Calculated properties

According to r2SCAN+D3(BJ), AlBrI2 (Cm) has a lowest ω_opt(Γ) (< 0 if imaginary) of 37.04 1/cm.

According to DFT (r2SCAN), Al6PAs2Sb3 (P3m1) has a lowest ω_opt(Γ) (< 0 if imaginary) of 39.12 1/cm, a Tr(κL)/3 at 300 K of 30.36 W m-1 K-1, a κ_lat ⊥ c at 300 K of 35.91 W m-1 K-1 and a direction-averaged lattice contribution to the thermal conductivity at 300 K with every element isotopically pure of 30.87 W m-1 K-1.

According to MACE-MPA-0 (machine-learned potential), orthorhombic Ir₂In₂B (Immm) has a lowest ω_opt(Γ) (< 0 if imaginary) of 80.19 1/cm.

At the MACE-MPA-0 (machine-learned potential) level, monoclinic ordered Na₀.₄K₀.₆Br (C2/m) shows a lowest ω_opt(Γ) (< 0 if imaginary) of 36.42 1/cm.

At the HSE12 level, L12 Ni₃In shows a lowest ω_opt(Γ) (< 0 if imaginary) of 143.8 1/cm.

At the optPBE-vdW level, tetragonal InSn (P4/mmm) (+2% uniaxial strain along [100]) (remark: doubtful: the k-mesh, or the interpolation on it, may be too coarse) shows a lowest ω_opt(Γ) (< 0 if imaginary) of 22.84 1/cm.

According to PET-OMAD-S (machine-learned potential), orthorhombic ordered AlAs₀.₄Sb₀.₆ (Imm2) has a lowest ω_opt(Γ) (< 0 if imaginary) of 57.01 1/cm, a Tr(κL)/3 at 300 K of 26.78 W m-1 K-1 and a direction-averaged lattice contribution to the thermal conductivity at 300 K with every element isotopically pure of 27.15 W m-1 K-1.

At the DFT (r2SCAN) level, zinc-blende MgSe (F-43m) (+1.5% biaxial strain in the (111) plane) shows a lowest ω_opt(Γ) (< 0 if imaginary) of 265.3 1/cm, a Tr(κL)/3 at 300 K of 27.12 W m-1 K-1, a κ_lat ⊥ c at 300 K of 27.51 W m-1 K-1, a lattice contribution to the c-axis thermal conductivity at 300 K of 26.35 W m-1 K-1 and a direction-averaged lattice contribution to the thermal conductivity at 300 K with every element isotopically pure of 30.29 W m-1 K-1.

At the SevenNet-l3i5 (machine-learned potential) level, trigonal CoCu₅Al₄ (P3m1) shows a lowest ω_opt(Γ) (< 0 if imaginary) of 37.01 1/cm.

At the r2SCAN+rVV10 level, rhombohedral WSnS₂Se₂ (R3m) shows a lowest ω_opt(Γ) (< 0 if imaginary) of -39.05 1/cm.

According to DFT (PBEsol), monoclinic GaAl₂As₂P (Cm) has a lowest ω_opt(Γ) (< 0 if imaginary) of 84.07 1/cm, an average electronic part of the relative permittivity of 10.10, a Tr(κL)/3 at 300 K of 28.44 W m-1 K-1, a direction-averaged lattice contribution to the thermal conductivity at 300 K with every element isotopically pure of 28.82 W m-1 K-1 and a static refractive index n(0) averaged over directions of 3.178.

According to hybrid DFT (HSE06), A15 V3Pt (Pm-3n) (+0.75% uniaxial strain along [110]) has a lowest ω_opt(Γ) (< 0 if imaginary) of 116.8 1/cm.

At the CHGNet 0.3.0 (machine-learned potential) level, monoclinic Ge (C2/m) shows a lowest ω_opt(Γ) (< 0 if imaginary) of 29.31 1/cm.

According to r2SCAN+D3(BJ), trigonal Ca₂Al₂Se₅ (P-3m1) (+1% biaxial strain in the (0001) plane) has a lowest ω_opt(Γ) (< 0 if imaginary) of 39.33 1/cm.

At the DFT (r2SCAN) level, orthorhombic Ti₂ZnGe₃ (Amm2) (+2% biaxial strain in the (100) plane, other dimensions held) shows a lowest ω_opt(Γ) (< 0 if imaginary) of 79.59 1/cm.

At the DFT (PBEsol) level, monoclinic ordered Sr₀.₅Ba₀.₅O₂ (C2) (on the lattice of SrCaO4) (remark: doubtful: this method may have relaxed the cell to another structure than the given one) shows a lowest ω_opt(Γ) (< 0 if imaginary) of 80.23 1/cm and an average electronic part of the relative permittivity of 3.867.

At the DFT (PBEsol) level, Sc5Al2N7 (R-3m) (+1% biaxial strain in the (0001) plane) shows a lowest ω_opt(Γ) (< 0 if imaginary) of 90.71 1/cm, a Tr(κL)/3 at 300 K of 17.24 W m-1 K-1, a κ_lat ⊥ c at 300 K of 17.31 W m-1 K-1, a lattice contribution to the c-axis thermal conductivity at 300 K of 17.08 W m-1 K-1 and a direction-averaged lattice contribution to the thermal conductivity at 300 K with every element isotopically pure of 17.24 W m-1 K-1.

At the vdW-DF-C09 level, monoclinic KSnH (P2₁/m) shows a lowest ω_opt(Γ) (< 0 if imaginary) of 73.72 1/cm.

At the hybrid DFT (HSE06) level, Li2In2TeSe3 (C2) shows a lowest ω_opt(Γ) (< 0 if imaginary) of 60.06 1/cm.

At the DFT (r2SCAN) level, Nb3Co2Cu (P-3m1) shows a lowest ω_opt(Γ) (< 0 if imaginary) of 114.3 1/cm.

According to PET-MAD-S 1.6 (machine-learned potential), hexagonal Rb₄Na₂PAs (P-6m2) has a lowest ω_opt(Γ) (< 0 if imaginary) of 49.58 1/cm.

At the DFT (PBEsol) level, trigonal TlMgGaCl₆ (P312) (on the lattice of TlMgInCl6) shows a lowest ω_opt(Γ) (< 0 if imaginary) of 31.54 1/cm, an average electronic part of the relative permittivity of 3.231, a static refractive index n(0) averaged over directions of 1.797 and a refractive index difference ne − no of -0.010.

At the DFT (r2SCAN) level, Ac2O3 (P-3m1) shows a lowest ω_opt(Γ) (< 0 if imaginary) of 79.55 1/cm.

At the DFT (PBEsol) level, La2Pd2GeAs (P-6m2) shows a lowest ω_opt(Γ) (< 0 if imaginary) of 18.49 1/cm.

According to DFT (PBEsol), orthorhombic TaVC₂ (Pmmn) has a lowest ω_opt(Γ) (< 0 if imaginary) of 122.6 1/cm.

At the r2SCAN+D3(BJ) level, orthorhombic Ta₂NbSnS₈ (Pmm2) (on the lattice of Ta2NbVS8) shows a lowest ω_opt(Γ) (< 0 if imaginary) of 27.34 1/cm.

At the DFT (PBEsol) level, rhombohedral TiCrC₂ (R3m) shows a lowest ω_opt(Γ) (< 0 if imaginary) of 274.9 1/cm.

At the DFT (PBEsol) level, trigonal GaSiO₃ (P-31m) (+2.25% shear strain between [0001] and [11-20]) shows a lowest ω_opt(Γ) (< 0 if imaginary) of 182.1 1/cm, an average electronic part of the relative permittivity of 3.556 and a static refractive index n(0) averaged over directions of 1.886.

At the rVV10 level, trigonal TaWS₃Te (P3m1) (+3% uniaxial strain along [1-100], other dimensions held) shows a lowest ω_opt(Γ) (< 0 if imaginary) of 19.57 1/cm.

According to PET-OMat-S (machine-learned potential), orthorhombic Cu₂SnTe₃ (Imm2) (at 6 GPa) has a lowest ω_opt(Γ) (< 0 if imaginary) of 32.43 1/cm.

At the DFT-LDA level, cubic Au₃VTe₄ (P-43m) shows a lowest ω_opt(Γ) (< 0 if imaginary) of 37.14 1/cm.

At the DFT (PBEsol) level, cubic TiNbVW (F-43m) shows a lowest ω_opt(Γ) (< 0 if imaginary) of 166.6 1/cm.